With HSE06+SOC, we obtain for n-type carriers in rhombohedral Ag3SF (R3) a thermoelectric power (TEP) at 300 K with doping of 1e+18 per cubic centimetre of -348 μV/K, a thermoelectric power (TEP) at 300 K with doping of 1e+19 per cubic centimetre of -164 μV/K and a thermoelectric power (TEP) at 300 K with doping of 1e+20 per cubic centimetre of -47 μV/K.